Calculated properties

In6Au2Pd (C2/c); DFT (r2SCAN); volume of the conventional unit cell: 828.3 Å³; number of atoms in the cell: 36
SnZnRbKTe4 (I222); mBEEF; volume of the conventional unit cell (Z = 2): 587.2 Å³
CdMgS2 (I-42d); DFT-PBEsol; volume of the conventional unit cell: 377.6 Å³; number of atoms in the cell: 16
Cu3Au5 (I4mm); DFT-PBEsol; volume of the conventional unit cell (Z = 2): 239.7 Å³; volume per atom: 14.98 Å³